First-principles data

Within r²SCAN, intermetallic Ti2AuAl2 [P4/mbm, tetragonal] is found to have an ε_2^inter(0.5 eV) of 41, an ε_2^inter(0.75 eV) of 38, an ε_2^inter(1 eV) of 28, an ε_2^inter(1.25 eV) of 25, an ε_2^inter(1.5 eV) of 26 and an ε_2^inter(2 eV) of 23.
intermetallic NbCoNiRu [Pmmm, orthorhombic] was studied in r²SCAN, where its μ_Nb equals -0.24 μB, its μ_Co equals 1.50 μB, its μ_Ni equals 0.09 μB and its μ_Ru equals 0.36 μB.